Computed values

When Mo5W in P4/mmm is calculated with optB86b-vdW, the unit-cell volume (Z = 1) is 93.56 Å³.
We ran DFT (PBEsol) on CoPtNi in I4mm, tetragonal and found that its cell volume (Z = 2) is 72.70 Å³.